Calculated properties

With r2SCAN+U+rVV10, we obtain for KCaVCl6 (P-31c) a K 3p orbital occupancy per atom of 6.0, a mean energy of the filled potassium 3p states measured from the valence band edge of -11.84 eV, a V 3d orbital occupancy per atom of 3.3, a mean energy of the filled vanadium 3d states measured from the valence band edge of -1.81 eV, a Cl 3p orbital occupancy per atom of 5.6 and a mean energy of the filled chlorine 3p states measured from the valence band edge of -2.19 eV.
With DFT (r2SCAN), we obtain for CdSb-type ZnAs a Zn 3d orbital occupancy per atom of 10, a mean energy of the filled zinc 3d states measured from the valence band edge of -7.51 eV, an As 4s orbital occupancy per atom of 1.8, a mean energy of the filled arsenic 4s states measured from the valence band edge of -11.20 eV, an As 4p orbital occupancy per atom of 4.1 and a mean energy of the filled arsenic 4p states measured from the valence band edge of -3.33 eV.
Calculations on SnGe2Te2Se (Cmc21) with r2SCAN+rVV10 yield a Te 5s orbital occupancy per atom of 1.8, a mean energy of the filled tellurium 5s states measured from the valence band edge of -11.11 eV, a Te 5p orbital occupancy per atom of 4.2, a mean energy of the filled tellurium 5p states measured from the valence band edge of -2.66 eV, a Se 4p orbital occupancy per atom of 4.4 and a mean energy of the filled selenium 4p states measured from the valence band edge of -3.36 eV.
Calculations on C16H14N2O4S (No. 2) with r2SCAN+rVV10 yield a N 2p orbital occupancy per atom of 3.5, a mean energy of the filled nitrogen 2p states measured from the valence band edge of -5.42 eV, a S 3p orbital occupancy per atom of 1.5 and a mean energy of the filled sulfur 3p states measured from the valence band edge of -7.33 eV.
With DFT (r2SCAN), we obtain for MnGeOTe (No. 11) an O 2p orbital occupancy per atom of 4.9, a mean energy of the filled oxygen 2p states measured from the valence band edge of -5.13 eV, a Te 5s orbital occupancy per atom of 1.8, a mean energy of the filled tellurium 5s states measured from the valence band edge of -11.57 eV, a Te 5p orbital occupancy per atom of 4.8 and a mean energy of the filled tellurium 5p states measured from the valence band edge of -3.04 eV.
With r2SCAN+rVV10, we obtain for PtI3 (No. 15) a Pt 5d orbital occupancy per atom of 8.7, a mean energy of the filled platinum 5d states measured from the valence band edge of -3.27 eV, an I 5p orbital occupancy per atom of 5.1 and a mean energy of the filled iodine 5p states measured from the valence band edge of -2.51 eV.
Calculations on MnPd2Au3 (Fddd) with DFT (r2SCAN) yield a Mn 3d orbital occupancy per atom of 5.4, a centroid of the occupied Mn 3d PDOS (EF = 0) of -3.47 eV, a Pd 4d orbital occupancy per atom of 9.5, a centroid of the occupied Pd 4d PDOS (EF = 0) of -2.43 eV, an Au 5d orbital occupancy per atom of 9.7 and a centroid of the occupied Au 5d PDOS (EF = 0) of -4.51 eV.
With DFT (r2SCAN), we obtain for HoCuW2O8 (No. 13) a Ho 5d orbital occupancy per atom of 1.1, a mean energy of the filled holmium 5d states measured from the valence band edge of -5.82 eV, a Cu 3d orbital occupancy per atom of 9.7, a mean energy of the filled copper 3d states measured from the valence band edge of -0.80 eV, a W 5d orbital occupancy per atom of 3.1 and a mean energy of the filled tungsten 5d states measured from the valence band edge of -6.65 eV.
With DFT (r2SCAN), we obtain for Ca5Ag2In (No. 140) an Ag 4d orbital occupancy per atom of 9.9, a centroid of the occupied Ag 4d PDOS (EF = 0) of -5.16 eV, an In 5s orbital occupancy per atom of 1.7, a centroid of the occupied In 5s PDOS (EF = 0) of -5.28 eV, an In 5p orbital occupancy per atom of 3.7 and a centroid of the occupied In 5p PDOS (EF = 0) of -1.19 eV.
With DFT (r2SCAN), we obtain for AgGaAl2 (No. 166) an Al 3p orbital occupancy per atom of 2.1 and a centroid of the occupied Al 3p PDOS (EF = 0) of -4.44 eV.
With DFT (r2SCAN), we obtain for Zr10RhSnSb4 (No. 97) a Sn 5p orbital occupancy per atom of 3.0, a centroid of the occupied Sn 5p PDOS (EF = 0) of -3.07 eV, a Sb 5s orbital occupancy per atom of 1.5, a centroid of the occupied Sb 5s PDOS (EF = 0) of -10.21 eV, a Sb 5p orbital occupancy per atom of 3.6 and a centroid of the occupied Sb 5p PDOS (EF = 0) of -3.61 eV.
Calculations on NaMgBeF5 (No. 15) with DFT (r2SCAN) yield a F 2p orbital occupancy per atom of 5.7 and a mean energy of the filled fluorine 2p states measured from the valence band edge of -1.53 eV.